r2SCAN+rVV10 predicts that MoTe2O7 (Pmn21) has a magnetic moment per formula unit of 0.00 μB.
DFT-r2SCAN predicts that Fe5Ga (Cmmm) has a magnetic moment per formula unit of 13.12 μB.